DFT results

rutile NbO2 (P42/mnm) by PBEsol -> cell volume (6 atoms) 69.96 Å³
NbWS₄ (P-6m2) by vdW-DF2 -> cell volume 125.7 Å³, number of atoms in the cell 6
gamma'-MoC (P6₃/mmc) by PBE+D3 -> cell volume 82.16 Å³, number of atoms in the cell 8, volume per atom 10.27 Å³
Cd4SrO5 (I4/m) by r²SCAN -> cell volume 275.5 Å³, number of formula units Z 2
IrRh₂Zn (I4/mmm) by PET-OMAD-S (machine-learned potential) -> cell volume 107.9 Å³, number of formula units Z 2, volume per atom 13.49 Å³
Y₂ScSi₂ (P4/mbm) by r²SCAN+rVV10 -> cell volume 221.5 Å³, number of atoms in the cell 10
C6H4BClF3AsO2 (C2/c) by r²SCAN+D3(BJ) -> cell volume (Z = 8) 1942 Å³
ordered Sb₂Se₁.₅Te₁.₅ (Cm) by PBE+D3(BJ) -> cell volume 577.4 Å³, number of atoms in the cell 20
Ca2Cu3AuGa4 (P-4m2) by r²SCAN -> cell volume 180.6 Å³, number of atoms in the cell 10
Co4GeSi (P-6m2) by PBE -> cell volume (6 atoms) 66.75 Å³
Ni₂CuAl (P4/mmm) by PBEsol -> cell volume 44.64 Å³, number of atoms in the cell 4
wurtzite CdO (P6₃mc) by SevenNet-0 (machine-learned potential) -> cell volume 68.11 Å³, number of formula units Z 2, volume per atom 17.03 Å³
ZrVSi₂ (Pmc2₁) by PET-OMAD-S (machine-learned potential) -> cell volume (Z = 2) 121.5 Å³
Zn₂SnSiO₆ (P2₁/c) by SevenNet-0 (machine-learned potential) -> cell volume 198.9 Å³, number of formula units Z 2
ordered PbS₀.₅Te₀.₅ (Cm) by r²SCAN -> cell volume (32 atoms) 983.5 Å³
ZrNbFe₂P₂ (Pmn2₁) by mBEEF -> cell volume (12 atoms) 155.5 Å³
L10 NiFe (P4/mmm) by EAM (force field) -> cell volume (2 atoms) 20.64 Å³
Sn₃S₂Se₄ (P3m1) by SevenNet-l3i5+D3(BJ) (machine-learned potential) -> cell volume (9 atoms) 225.3 Å³
In₂GaP₃ (Imm2) by MACE-MPA-0 (machine-learned potential) -> cell volume (Z = 2) 296.8 Å³, volume per atom 24.74 Å³
Cu₂WO₄ (Fmm2) by HSE06 -> cell volume 373.2 Å³, number of formula units Z 4
WN (P63mc) by PET-OMat-S (machine-learned potential) -> cell volume 163.5 Å³, number of formula units Z 8, volume per atom 10.22 Å³
Ag₂BaO₂ (I4₁/amd) by PBE -> cell volume 385.6 Å³, number of atoms in the cell 20, volume per atom 19.28 Å³
SrMg2Ga2N4 (C2/m) by HSE06 -> cell volume 232.0 Å³, number of formula units Z 2, volume per atom 12.89 Å³
half-Heusler ScPdBi (F-43m) by r²SCAN -> cell volume 270.7 Å³, number of formula units Z 4